First-principles data

* RbNaFe2Cl6 (C2/c): r²SCAN+U+rVV10 Rb 4p orbital occupancy per atom 6.0, Rb 4p-band center vs. VBM (occupied states) -9.39 eV, Fe 3d orbital occupancy per atom 6.2, Fe 3d-band center vs. VBM (occupied states) -3.52 eV, Cl 3p orbital occupancy per atom 5.7, Cl 3p-band center vs. VBM (occupied states) -2.45 eV
* RbPrSe2 (R-3m): r²SCAN+rVV10 Rb 4p orbital occupancy per atom 6.0, Rb 4p-band center vs. VBM (occupied states) -10.25 eV, Pr 5d orbital occupancy per atom 1.8, Se 4p orbital occupancy per atom 4.9, Se 4p-band center vs. VBM (occupied states) -1.28 eV
* Mg2Ga2Se5 (P-3m1): r²SCAN+rVV10 Ga 4s orbital occupancy per atom 1.0, Ga 4s-band center vs. VBM (occupied states) -7.55 eV, Ga 4p orbital occupancy per atom 1.7, Se 4p orbital occupancy per atom 4.8, Se 4p-band center vs. VBM (occupied states) -2.52 eV
* Cs2CdV2O6Cl2 (No. 8): r²SCAN Cs 5p orbital occupancy per atom 6.0, Cs 5p-band center vs. VBM (occupied states) -5.82 eV, Cd 4d orbital occupancy per atom 9.9, Cd 4d-band center vs. VBM (occupied states) -6.32 eV, V 3d orbital occupancy per atom 3.0, V 3d-band center vs. VBM (occupied states) -3.16 eV
* FrLi2Bi (No. 59): r²SCAN+rVV10 Bi 6s orbital occupancy per atom 1.8, Bi 6s-band center vs. VBM (occupied states) -9.84 eV, Bi 6p orbital occupancy per atom 4.8, Bi 6p-band center vs. VBM (occupied states) -1.18 eV
* HfFeIr4Zn2 (P4/mmm): r²SCAN Hf 5d orbital occupancy per atom 3.2, normalized first moment of the occupied Hf 5d projected density of states about EF -3.46 eV, Fe 3d orbital occupancy per atom 6.4, normalized first moment of the occupied Fe 3d projected density of states about EF -3.82 eV, Ir 5d orbital occupancy per atom 8.2, normalized first moment of the occupied Ir 5d projected density of states about EF -2.90 eV
* BaHgGa2Br8 (No. 148): r²SCAN+rVV10 Ba 5p orbital occupancy per atom 6.0, Ba 5p-band center vs. VBM (occupied states) -13.22 eV, Hg 5d orbital occupancy per atom 10, Hg 5d-band center vs. VBM (occupied states) -3.84 eV, Ga 4s orbital occupancy per atom 0.9, Ga 4s-band center vs. VBM (occupied states) -8.48 eV
* MnGe (P63/mmc): r²SCAN Mn 3d orbital occupancy per atom 5.7, normalized first moment of the occupied Mn 3d projected density of states about EF -2.76 eV, Ge 4s orbital occupancy per atom 1.6, normalized first moment of the occupied Ge 4s projected density of states about EF -8.69 eV, Ge 4p orbital occupancy per atom 3.1, normalized first moment of the occupied Ge 4p projected density of states about EF -2.88 eV